Computed values

monoclinic LiY4RhSi4 [C2/m]
functional: r2SCAN
density: 4.77 g/cm³
decomposition energy ΔEd (compound minus competing phases): 25 meV/atom
E_coh: 5.09 eV per atom
Fermi-level density of states: 0.38 per eV per atom

KAlAs2 [P42/mnm]
functional: r2SCAN+rVV10
density: 3.40 g/cm³
decomposition energy ΔEd (compound minus competing phases): 23 meV/atom
E_coh: 3.29 eV per atom

β-CrPO4 [Cmcm]
functional: r2SCAN+rVV10
density: 4.00 g/cm³
E_coh: 5.59 eV per atom

ScSeS [Immm]
functional: PBE
density: 4.25 g/cm³
decomposition energy ΔEd (compound minus competing phases): 91 meV/atom
E_coh: 4.73 eV per atom
Fermi-level density of states: 0.20 per eV per atom

monoclinic NaCuMnSe2 [P21/m]
functional: PBE
density: 4.75 g/cm³
decomposition energy ΔEd (compound minus competing phases): 2 meV/atom
E_coh: 3.34 eV per atom

NbP2H [P63/mmc]
functional: r2SCAN+rVV10
density: 4.72 g/cm³
E_coh: 4.52 eV per atom

tetragonal Li2GeBr4 [P4/mmm]
functional: r2SCAN+rVV10
density: 4.03 g/cm³
decomposition energy ΔEd (compound minus competing phases): 79 meV/atom
E_coh: 3.04 eV per atom

cubic Sm3PbC [Pm-3m]
functional: r2SCAN
density: 8.71 g/cm³
decomposition energy ΔEd (compound minus competing phases): -75 meV/atom
Fermi-level density of states: 0.40 per eV per atom

SCl6 [R3m]
functional: rev-vdW-DF2
density: 1.71 g/cm³
decomposition energy ΔEd (compound minus competing phases): 63 meV/atom

AgCu3Cl4 [C2/m]
functional: r2SCAN
density: 4.11 g/cm³
E_coh: 3.01 eV per atom

rhombohedral NaCa3Be2Si2S2 [R-3m]
functional: r2SCAN
density: 2.25 g/cm³
decomposition energy ΔEd (compound minus competing phases): 126 meV/atom
E_coh: 4.03 eV per atom
Fermi-level density of states: 0.36 per eV per atom

orthorhombic Li2ZnS2 [Fdd2]
functional: r2SCAN
density: 2.71 g/cm³
decomposition energy ΔEd (compound minus competing phases): 47 meV/atom
E_coh: 3.36 eV per atom

cubic LaNiSn [P213]
functional: r2SCAN
density: 7.18 g/cm³
decomposition energy ΔEd (compound minus competing phases): 40 meV/atom
E_coh: 4.56 eV per atom
Fermi-level density of states: 0.32 per eV per atom

tetragonal WOCl2 [I41/amd]
functional: r2SCAN
density: 4.78 g/cm³
decomposition energy ΔEd (compound minus competing phases): 128 meV/atom
E_coh: 4.70 eV per atom
experiment: WOCl2 (monoclinic): density = 5.92 g/cm³

orthorhombic KNa3HgTe3 [Pmm2]
functional: r2SCAN
density: 4.20 g/cm³
E_coh: 2.30 eV per atom

cubic MnRuGa2 [Fm-3m]
functional: r2SCAN
density: 8.90 g/cm³
E_coh: 4.08 eV per atom
Fermi-level density of states: 0.46 per eV per atom